First-principles data

We ran r2SCAN+rVV10 on ordered LaSe1.75S0.25 (space group P1, no. 1) and found that its C11 is 110 GPa, its C12 is 49.8 GPa, its C13 is 44.8 GPa, its C22 is 118 GPa, its C23 is 37.2 GPa and its C33 is 136 GPa. When Y2Se3 (space group Fddd, no. 70) is calculated with r2SCAN+rVV10, the C44 is 23.2 GPa, the C55 is 37.1 GPa and the C66 is 25.8 GPa. We ran r2SCAN+U+rVV10 on Fe3(SO4)2(OH)5·2H2O (space group P1, no. 1) and found that its C11 is 100 GPa, its C12 is 28.8 GPa, its C13 is 28.8 GPa, its C22 is 118 GPa, its C23 is 28.2 GPa and its C33 is 110 GPa. We ran r2SCAN on Ag2BiCuF8 (space group P-1) and found that its C11 is 94.6 GPa, its C12 is 53.3 GPa, its C13 is 59.9 GPa, its C22 is 103 GPa, its C23 is 58.4 GPa and its C33 is 88.1 GPa.